Calculated properties

Crystal & Space group & Case & Theory & Remark & Result & expt. \\
\hline
NiAuSn & F-43m & - & AM05 & - & volume per atom 18.8 Å³ per atom & - \\
trigonal C8HF7N2 & P32, #145 & - & r2SCAN+rVV10 & - & electron effective mass for density of states calculations 11 m_e; effective DOS Nc (T = 300 K) 9.4e+20 cm⁻³; energy difference between the first and second conduction bands 0.00 eV; hole effective mass 18 m_e; hole density-of-states effective mass 13 m_e; effective DOS Nv (T = 300 K) 1.2e+21 cm⁻³ & - \\
SrLa2In2 & P4/mbm & - & r²SCAN & - & absolute value of the nuclear quadrupole coupling constant of lanthanum 56.1 MHz; highest La NQR frequency 12.0 MHz; Vzz at the In nucleus -8.45 ×10²¹ V/m²; asymmetry parameter of the electric field gradient at In 0.38; absolute value of the nuclear quadrupole coupling constant of indium 158 MHz; highest In NQR frequency 26.0 MHz & - \\
trigonal LaIrBiO6 & P312, #149 & - & PBEsol & without LO-TO splitting & highest optical phonon frequency at Γ 671 cm-1 & - \\
trigonal Nb2ZrTiN4 & P3m1, #156 & - & PET-OMAD-S (machine-learned potential) & - & bulk modulus B0 267 GPa & - \\
trigonal SnTi3C2Se2 & P3m1, #156 & at 6 GPa & N12 & - & calculated bandgap energy 0.00 eV & - \\
tetragonal LiGdCu2F8 & I422, #97 & - & r2SCAN+U & - & closest Cu–F contact distance 1.90 Å; closest Gd–F contact distance 2.30 Å; closest Li–F contact distance 2.30 Å & - \\
Zn2Al3CrO8 & R-3m & at 600 K & r2SCAN+U & - & frequency at 50% cumulative lattice thermal conductivity 95 cm-1; frequency at 90% cumulative lattice thermal conductivity 293 cm-1 & - \\
trigonal YSc3In2N6 & P3m1, #156 & - & PET-OMat-S (machine-learned potential) & - & VRH shear modulus G 111.9 GPa; Young's modulus (Voigt–Reuss–Hill average) 277.1 GPa; elastic constant C11 343.4 GPa; elastic constant C12 103.0 GPa; elastic constant C13 86.29 GPa; elastic constant C33 348.3 GPa & - \\
tetragonal barium titanate & - & vacant Ba site, in the growth regime where the defect forms most readily & r2SCAN with HSE06 band edges & By its imaginary polar vibration the perfect crystal would distort at 0 K, and these numbers are for the undistorted form & formation energy (EF = Eg/2) 1.46 eV & - \\
rhombohedral SrAl2O(BO3)2 & R-3c, #167 & - & r²SCAN & - & average Bader charge of Sr 1.69 e; average Bader charge of Al 2.58 e; average Bader charge of B 2.43 e; average Bader charge of O -1.67 e & - \\
cubic Nb6FeIr & Pm-3, #200 & - & r²SCAN & - & 11 component of the elastic stiffness tensor in Voigt notation 387 GPa; 12 component of the elastic stiffness tensor in Voigt notation 112 GPa; 44 component of the elastic stiffness tensor in Voigt notation 67.2 GPa & - \\
CdH2SeBr2 & Cmc21 & - & r2SCAN+rVV10 & - & number of 4d electrons per cadmium atom in filled states 10; barycentre of the filled part of the Cd 4d band referenced to the valence band edge Ev -7.25 eV; number of 1s electrons per hydrogen atom in filled states 0.6; barycentre of the filled part of the H 1s band referenced to the valence band edge Ev -4.67 eV; number of 4p electrons per selenium atom in filled states 4.3; barycentre of the filled part of the Se 4p band referenced to the valence band edge Ev -3.01 eV & - \\
rhombohedral Sc3Hf4TiN8 & R-3m, #166 & - & r²SCAN & - & DOS at the Fermi level 0.26 per eV per atom & - \\
cubic GaAl3N4 & P-43m, #215 & hole carriers & HSE06 + spin-orbit coupling & - & Seebeck coefficient at 600 K and a carrier concentration of 1e+18 cm⁻³ 798 μV K⁻¹; Seebeck coefficient at 600 K and a carrier concentration of 1e+19 cm⁻³ 599 μV K⁻¹; Seebeck coefficient at 600 K and a carrier concentration of 1e+20 cm⁻³ 401 μV K⁻¹; Seebeck coefficient at 600 K and a carrier concentration of 1e+21 cm⁻³ 208 μV K⁻¹ & - \\
tetragonal tungsten trioxide & P4/ncc, #130 & +2% equibiaxial strain in (001), other strain components zero & HISS & - & calculated bandgap energy 2.34 eV & unstrained WO3 (monoclinic, P21/c): band gap = 2.8 eV \\
orthorhombic CsPbF3 (cesium lead fluoride) & Ima2, #46 & - & r2SCAN+rVV10 & - & D_calc 6.29 g/cm3; E_compound − E_competing phases 39 meV atom⁻¹; cohesive energy per atom 4.02 eV/atom & CsPbF3 (Pm-3m): density = 6 g/cm³ \\
amorphous Al79Zr21 oxide & - & - & r2SCAN+rVV10 & a learned potential made the glass & harmonic vibrational heat capacity per unit mass at 100 K 0.200 J g⁻¹ K⁻¹; harmonic vibrational heat capacity per unit mass at 150 K 0.346 J g⁻¹ K⁻¹; harmonic vibrational heat capacity per unit mass at 200 K 0.474 J g⁻¹ K⁻¹; harmonic vibrational heat capacity per unit mass at 250 K 0.577 J g⁻¹ K⁻¹; harmonic vibrational heat capacity per unit mass at 300 K 0.657 J g⁻¹ K⁻¹; harmonic vibrational heat capacity per unit mass at 400 K 0.766 J g⁻¹ K⁻¹ & - \\
rhombohedral Cs2KAl3F12 & R-3m, #166 & hole carriers & r2SCAN + spin-orbit coupling & The holes are so heavy that they may hop rather than move in bands, which the calculation assumes & Seebeck coefficient at 300 K and a carrier concentration of 1e+18 cm⁻³ 868 μV K⁻¹; Seebeck coefficient at 300 K and a carrier concentration of 1e+19 cm⁻³ 670 μV K⁻¹; Seebeck coefficient at 300 K and a carrier concentration of 1e+20 cm⁻³ 472 μV K⁻¹; Seebeck coefficient at 300 K and a carrier concentration of 1e+21 cm⁻³ 273 μV K⁻¹ & - \\
monoclinic BaCr(PO4)2 & C2/m, #12 & T = 600 K & r2SCAN+U & - & lattice heat conductivity 1.8 W/m·K; lattice thermal conductivity κl in the absence of isotopic disorder 1.8 W/m·K; lattice thermal conductivity of a polycrystal with 100 nm grains 1.6 W/m·K; lattice thermal diffusivity 0.65 mm²/s; isochoric heat capacity per unit volume 2.73 MJ/(m³ K); heat-capacity-weighted mean anharmonic linewidth relative to frequency (%) 5.0 & - \\
(100) tetragonal Li2BaAs2 surface & I4/mmm, #139 & 9.0 Å thick film & HSE06 & - & calculated Eg (direct) 0.815 eV & - \\
orthorhombic BaSrRh2In4 & Amm2, #38 & - & r²SCAN & - & absolute value of the nuclear quadrupole coupling constant of strontium 44.1 MHz; highest Sr NQR frequency 6.77 MHz & - \\
orthorhombic AgCuS (silver copper sulfide) & Pnma, #62 & Co on the Cu site & HSE06 & - & (0/1+) defect level above the top of the valence band 0.21 eV; (0/1+) defect level below the bottom of the conduction band 1.01 eV & - \\
film of tetragonal Bi2O2Se(112) on cubic Ag2MoO4(111) & - & - & r2SCAN+rVV10 & - & work of separation per unit area 1.13 J m-2; minimum atom–atom distance between film and substrate 2.26 Å; dipole potential step across the interface -0.08 eV & - \\